At the r2SCAN+rVV10 level, C$_{24}$H$_{28}$O$_{11}$S$_{2}$ (#5) shows a 3p orbital population per S atom (occupied states) of 1.4 and an occupied S 3p band center relative to the valence band maximum of -6.68 eV. According to r2SCAN+rVV10, TaRbOBr$_{2}$Cl$_{2}$ (#5) has a 4p orbital population per Rb atom (occupied states) of 6.0, an occupied Rb 4p band center relative to the valence band maximum of -9.14 eV, a 5d orbital population per Ta atom (occupied states) of 2.7, an occupied Ta 5d band center relative to the valence band maximum of -3.32 eV, a 2p orbital population per O atom (occupied states) of 4.8 and an occupied O 2p band center relative to the valence band maximum of -3.08 eV. According to DFT (r2SCAN), NiLaBC (#129) has a 2p orbital population per B atom (occupied states) of 2.6, a mean energy of the filled boron 2p states measured from the Fermi level of -4.21 eV, a 2p orbital population per C atom (occupied states) of 3.3 and a mean energy of the filled carbon 2p states measured from the Fermi level of -2.47 eV. According to r2SCAN+rVV10, ScCu$_{2}$Bi$_{2}$O$_{4}$S$_{2}$ (#139) has a 3d orbital population per Sc atom (occupied states) of 1.1, a mean energy of the filled scandium 3d states measured from the Fermi level of -3.87 eV, a 2p orbital population per O atom (occupied states) of 5.0, a mean energy of the filled oxygen 2p states measured from the Fermi level of -3.59 eV, a 3p orbital population per S atom (occupied states) of 4.9 and a mean energy of the filled sulfur 3p states measured from the Fermi level of -3.58 eV. According to DFT (r2SCAN), ZnPtCoTi (#216) has a 3d orbital population per Ti atom (occupied states) of 3.0, a mean energy of the filled titanium 3d states measured from the Fermi level of -2.49 eV, a 3d orbital population per Co atom (occupied states) of 7.9, a mean energy of the filled cobalt 3d states measured from the Fermi level of -2.21 eV, a 5d orbital population per Pt atom (occupied states) of 9.0 and a mean energy of the filled platinum 5d states measured from the Fermi level of -4.23 eV. At the DFT (r2SCAN) level, CsHg(CO3)2 (C2/c) shows a 5p orbital population per Cs atom (occupied states) of 6.0, a mean energy of the filled cesium 5p states measured from the Fermi level of -5.86 eV, a 5d orbital population per Hg atom (occupied states) of 9.8, a mean energy of the filled mercury 5d states measured from the Fermi level of -5.62 eV, a 2p orbital population per C atom (occupied states) of 1.4 and a mean energy of the filled carbon 2p states measured from the Fermi level of -5.98 eV. According to DFT (r2SCAN), W$_{5}$Ta$_{3}$ (#123) has a 5d orbital population per Ta atom (occupied states) of 4.0, a mean energy of the filled tantalum 5d states measured from the Fermi level of -2.29 eV, a 5d orbital population per W atom (occupied states) of 5.0 and a mean energy of the filled tungsten 5d states measured from the Fermi level of -2.35 eV. According to r2SCAN+U, Ni$_{5}$FeO$_{10}$B$_{2}$ (#26) has a 3d orbital population per Ni atom (occupied states) of 8.2, an occupied Ni 3d band center relative to the valence band maximum of -3.05 eV, a 3d orbital population per Fe atom (occupied states) of 5.7, an occupied Fe 3d band center relative to the valence band maximum of -6.13 eV, a 2p orbital population per B atom (occupied states) of 1.0 and an occupied B 2p band center relative to the valence band maximum of -5.70 eV. At the DFT (r2SCAN) level, InAgCu$_{2}$ (#225) shows a 3d orbital population per Cu atom (occupied states) of 9.8, a mean energy of the filled copper 3d states measured from the Fermi level of -3.09 eV, a 4d orbital population per Ag atom (occupied states) of 9.8, a mean energy of the filled silver 4d states measured from the Fermi level of -5.31 eV, a 5s orbital population per In atom (occupied states) of 1.4 and a mean energy of the filled indium 5s states measured from the Fermi level of -6.35 eV. At the DFT (r2SCAN) level, ZrRb$_{2}$Si$_{2}$O$_{7}$ (#11) shows a 4p orbital population per Rb atom (occupied states) of 6.0, an occupied Rb 4p band center relative to the valence band maximum of -8.97 eV, a 4d orbital population per Zr atom (occupied states) of 1.8, an occupied Zr 4d band center relative to the valence band maximum of -3.27 eV, a 3p orbital population per Si atom (occupied states) of 0.9 and an occupied Si 3p band center relative to the valence band maximum of -3.99 eV. At the DFT (r2SCAN) level, CrTlP$_{2}$S$_{7}$ (#5) shows a 6s orbital population per Tl atom (occupied states) of 2.0, an occupied Tl 6s band center relative to the valence band maximum of -4.11 eV, a 6p orbital population per Tl atom (occupied states) of 0.7, a 3d orbital population per Cr atom (occupied states) of 4.7, an occupied Cr 3d band center relative to the valence band maximum of -1.79 eV and a 3p orbital population per P atom (occupied states) of 2.8. At the r2SCAN+rVV10 level, HgNpSnCl6 (P312) shows a 5d orbital population per Hg atom (occupied states) of 10, an occupied Hg 5d band center relative to the valence band maximum of -4.08 eV, a 6d orbital population per Np atom (occupied states) of 2.1, a 5f orbital population per Np atom (occupied states) of 3.9, an occupied Np 5f band center relative to the valence band maximum of -1.67 eV and a 5s orbital population per Sn atom (occupied states) of 1.9. According to r2SCAN+rVV10, C$_{10}$H$_{12}$N$_{2}$O$_{2}$ (#4) has a 2p orbital population per C atom (occupied states) of 2.7, an occupied C 2p band center relative to the valence band maximum of -5.66 eV, a 1s orbital population per H atom (occupied states) of 0.7, an occupied H 1s band center relative to the valence band maximum of -5.93 eV, a 2p orbital population per O atom (occupied states) of 4.5 and an occupied O 2p band center relative to the valence band maximum of -4.11 eV. At the DFT (r2SCAN) level, AlZr$_{6}$P$_{2}$ (#189) shows a 4d orbital population per Zr atom (occupied states) of 3.1, a mean energy of the filled zirconium 4d states measured from the Fermi level of -1.64 eV, a 3p orbital population per Al atom (occupied states) of 2.3, a mean energy of the filled aluminum 3p states measured from the Fermi level of -1.85 eV, a 3p orbital population per P atom (occupied states) of 3.8 and a mean energy of the filled phosphorus 3p states measured from the Fermi level of -3.81 eV. At the DFT (r2SCAN) level, NpAlBa$_{2}$S$_{6}$ (#225) shows a 5p orbital population per Ba atom (occupied states) of 6.0, a mean energy of the filled barium 5p states measured from the Fermi level of -13.02 eV, a 3p orbital population per Al atom (occupied states) of 1.8, a 6d orbital population per Np atom (occupied states) of 2.8, a 5f orbital population per Np atom (occupied states) of 4.0 and a mean energy of the filled neptunium 5f states measured from the Fermi level of -1.59 eV. At the DFT (r2SCAN) level, Ni$_{2}$LaGe$_{2}$ (#129) shows a 4s orbital population per Ge atom (occupied states) of 1.4, a mean energy of the filled germanium 4s states measured from the Fermi level of -8.86 eV, a 4p orbital population per Ge atom (occupied states) of 3.0 and a mean energy of the filled germanium 4p states measured from the Fermi level of -3.17 eV.